Crystal, Space group, System, Method, Remark, Result
MgGaF5, C2221, "Al on Mg's site, in the growth that favours it most", r²SCAN with HSE06 band edges, further charges may be stable, "E_f(q = +1, E_F = E_VBM) -4.89 eV; E_f(q = 0, E_F = E_VBM) 1.72 eV; E_f(q = -1, E_F = E_VBM) 10.07 eV"
4H-silicon carbide, "P6_3mc, #186", "Sb-for-C substitution (SbC), Wyckoff position 2b at (1/3, 2/3, 0.44), growth conditions that minimize the defect formation energy", r²SCAN with HSE06 band edges, further charges may be stable, "E_f(q = +1, E_F = E_VBM) 4.98 eV; E_f(q = 0, E_F = E_VBM) 8.02 eV"
Cs2Ac2ZrSe6, "C2/m, #12", "Al-for-Zr substitution (AlZr), at the chemical potential limit most favorable to the defect", r²SCAN+rVV10 with HSE06 band edges, -, "E_f(q = +3, E_F = E_VBM) 0.62 eV; E_f(q = +2, E_F = E_VBM) 0.90 eV; E_f(q = +1, E_F = E_VBM) 1.39 eV; E_f(q = 0, E_F = E_VBM) 1.96 eV; E_f(q = -1, E_F = E_VBM) 3.07 eV"
ilmenite lithium niobate, -, "F-for-O substitution (FO), at the chemical potential limit most favorable to the defect", r²SCAN with HSE06 band edges, -, "E_f(q = +1, E_F = E_VBM) -3.02 eV; E_f(q = 0, E_F = E_VBM) 1.05 eV; E_f(q = -1, E_F = E_VBM) 5.70 eV"
Sr(NO3)2, Pa-3, "Er on Sr's site, in equilibrium with the phases into which the crystal would decompose", r²SCAN with HSE06 band edges, further charges may be stable, "E_f(q = +1, E_F = E_VBM) 0.09 eV; E_f(q = 0, E_F = E_VBM) 4.22 eV; E_f(q = -1, E_F = E_VBM) 9.21 eV"
C14H8Cu2N6O, "C2/c, #15", "Cl-for-O substitution (ClO), in equilibrium with the host's decomposition products", r²SCAN+rVV10 with HSE06 band edges, -, "E_f(q = 0, E_F = E_VBM) 4.03 eV"
Ru3Al2Si3, "P-1, #2", "Si interstitial (Si_i), at the chemical potential limit most favorable to the defect", r²SCAN with HSE06 band edges, further charges may be stable, "E_f(q = +2, E_F = E_VBM) 3.21 eV; E_f(q = 0, E_F = E_VBM) 4.20 eV"
scheelite-type calcium tungstate, -, "interstitial H atom (H_i), at the chemical potential limit most favorable to the defect", r²SCAN with HSE06 band edges, further charges may be stable, "E_f(q = +1, E_F = E_VBM) -1.80 eV; E_f(q = 0, E_F = E_VBM) 2.42 eV; E_f(q = -1, E_F = E_VBM) 6.57 eV"
ZnMoTeO6, "P2_12_12, #18", "Sb-for-Te substitution (SbTe), at the chemical potential limit most favorable to the defect", r²SCAN+rVV10 with HSE06 band edges, -, "E_f(q = +1, E_F = E_VBM) -0.54 eV; E_f(q = -1, E_F = E_VBM) 3.41 eV"
Mg2HgZnS4, "I-42m, #121", "missing Mg atom (VMg), at the chemical potential limit most favorable to the defect", r²SCAN with HSE06 band edges, further charges may be stable, "E_f(q = -2, E_F = E_VBM) 4.98 eV"
Ag2Ga2SeS3, "C2, #5", "S-on-Se antisite defect (SSe), at the chemical potential limit most favorable to the defect", r²SCAN with HSE06 band edges, -, "E_f(q = 0, E_F = E_VBM) 0.00 eV"
Cu2HfTe2S, "C2/m, #12", "missing Hf atom (VHf), at the chemical potential limit most favorable to the defect", r²SCAN with HSE06 band edges, further charges may be stable, "E_f(q = -2, E_F = E_VBM) 2.54 eV; E_f(q = -3, E_F = E_VBM) 3.08 eV; E_f(q = -4, E_F = E_VBM) 4.13 eV"
Er2HfS5, "Pnma, #62", "Pr-for-Er substitution (PrEr), at the chemical potential limit most favorable to the defect", r²SCAN with HSE06 band edges, -, "E_f(q = +2, E_F = E_VBM) 0.97 eV; E_f(q = 0, E_F = E_VBM) 0.04 eV"
C16H12N2O8, P-1, "H vacancy, site 2i at 0.24 0.62 0.99, in equilibrium with the phases into which the crystal would decompose", r²SCAN+rVV10 with HSE06 band edges, -, "E_f(q = +1, E_F = E_VBM) -0.64 eV; E_f(q = 0, E_F = E_VBM) 1.46 eV"
La2SnS5, "Pbam, #55", "interstitial H atom (H_i), at the chemical potential limit most favorable to the defect", r²SCAN with HSE06 band edges, -, "E_f(q = +1, E_F = E_VBM) 0.24 eV; E_f(q = 0, E_F = E_VBM) 0.83 eV"
Th3P4-type zirconium(IV) nitride, -, "O-for-N substitution (ON), in equilibrium with the host's decomposition products", r²SCAN with HSE06 band edges, further charges may be stable, "E_f(q = 0, E_F = E_VBM) 1.05 eV"